Computed values

At the r2SCAN level, Ca2BCN (Cmcm) shows a magnetic moment of 0.00 μB/atom.